Computed values

Zr at the Sc position in BiScO3 (bismuth scandate) [R3c, #161] (defect formation energy minimized over growth conditions) was studied in r2SCAN with HSE06 band edges (remark: further charges may be stable), where its formation energy E_f of the defect with charge +1 for a Fermi level at the top of the valence band equals -2.21 eV and its formation energy E_f of the defect with charge -1 for a Fermi level at the top of the valence band equals 4.96 eV.
Within DFT-r2SCAN, As1 C1 Nb1 Ta1 [P-6m2, #187] is found to have an As 4s orbital occupancy per atom of 1.5, an occupied As 4s band center relative to the Fermi level of -12.19 eV, an As 4p orbital occupancy per atom of 3.6 and an occupied As 4p band center relative to the Fermi level of -4.26 eV.